In2AlNAs2 in No. 156 by r2SCAN+SOC => cell volume 132.0 Å³, number of atoms in the cell 6
tetragonal SiS2 in I-42d by r2SCAN => cell volume (12 atoms) 268.2 Å³